Calculated properties

La6P3TeSe2 [C2/m]; r2SCAN+rVV10; interband contribution to ε<sub>2</sub> at 0.5 eV: 6.4; interband contribution to ε<sub>2</sub> at 0.75 eV: 10; interband contribution to ε<sub>2</sub> at 1 eV: 3.7; interband contribution to ε<sub>2</sub> at 1.25 eV: 1.6; interband contribution to ε<sub>2</sub> at 1.5 eV: 0.92; interband contribution to ε<sub>2</sub> at 2 eV: 0.98